{"formula": "cubic In3S4", "sg": "Fd-3m", "xc": "anisotropic Eliashberg theory in r²SCAN", "superconducting temperature by anisotropic Eliashberg theory in r2SCAN, with any correction for spin-orbit coupling [K]": 13.0}
{"formula": "Ca3BN3", "sg": "P4/mmm", "xc": "WC", "calculated band gap [eV]": 0.48}
{"formula": "tetragonal Mo10Si5P", "sg": "I422", "xc": "DFT (r2SCAN)", "resistivity times mean free path along worst axis [×10⁻¹⁶ Ω m²]": 14.3}
{"formula": "orthorhombic Zr6IrN4", "sg": "Cmcm", "xc": "DFT (r2SCAN)", "nearest neighbours (Zr–N) [Å]": 2.22, "nearest neighbours (Zr–Ir) [Å]": 2.63}
{"formula": "orthorhombic BaCaAu3", "sg": "Cmcm", "xc": "DFT (r2SCAN)", "formation energy [eV/atom]": -0.82}
{"formula": "Al7BN8", "sg": "Cm", "case": "Zr on Al's site, site 4b at 0.34 0.24 0.17", "xc": "hybrid DFT (HSE06)", "remark": "further charges may be stable", "transition level above valence band (+1/0) [eV]": 3.67, "transition level below conduction band (+1/0) [eV]": 1.39, "transition level above valence band (0/-1) [eV]": 4.13, "transition level below conduction band (0/-1) [eV]": 0.92, "transition level above valence band (-1/-3) [eV]": 5.03, "transition level below conduction band (-1/-3) [eV]": 0.02}
{"formula": "cubic Sc4C3(100) covered by orthorhombic ZrSi(010)", "xc": "r²SCAN+rVV10 with HSE06 band edges", "remark": "this method failed a lab check: a barrier's change between two metals on one substrate", "electron barrier [eV]": 0.738, "hole barrier [eV]": 0.231}
{"formula": "Cs2NaUBr6", "sg": "Fm-3m", "xc": "r²SCAN+U", "other spins edge below the valence band top [eV]": 2.49, "other spins edge above the conduction band bottom [eV]": 0.13}
{"formula": "Ruddlesden–Popper Sr4Ti3O10", "case": "Na on the Sr site (NaSr)", "xc": "derived from HSE06, and from the study of a defect (r²SCAN, against HSE06's band edges)", "distance of the dopant's acceptor level from the nearer band edge [eV]": 0.58}
{"formula": "tetragonal Zr2RuPdBi2", "sg": "I-42d", "xc": "DFT (r2SCAN)", "energy above hull [meV/atom]": 0.0, "cohesive energy [eV/atom]": 5.02, "density [g/cm³]": 10.03, "formation energy with spin-orbit coupling [eV/atom]": -0.577}
{"formula": "monoclinic Y5Ir2", "sg": "C2/c", "xc": "DFT (r2SCAN)", "remark": "metallic, and in good metals electrons carry most of the heat", "bulk over shear modulus": 3.00, "longitudinal sound speed [km/s]": 3.71, "transverse sound speed [km/s]": 1.78, "mean sound speed [km/s]": 2.00, "Debye temperature [K]": 200, "minimum lattice thermal conductivity [W/(m K)]": 0.46}
{"formula": "tetragonal ordered PtSe0.25S0.75", "sg": "P-4m2", "xc": "DFT (r2SCAN)", "electron Frohlich coupling": 0.211, "electron polaron binding [meV]": 3.1, "electron polaron mass [m_e]": 1.0, "hole Frohlich coupling": 0.210, "hole polaron binding [meV]": 3.1}